[r2SCAN] BaNdMn2O5 in P4/mmm: Néel temperature excluding 4f moments = 496 K, mean-field ordering temperature excluding 4f moments = 696 K, Curie–Weiss temperature excluding 4f moments = -77 K, width of the magnon spectrum = 118 meV, maximum magnon velocity = 29 km/s, lowest magnon velocity = 19 km/s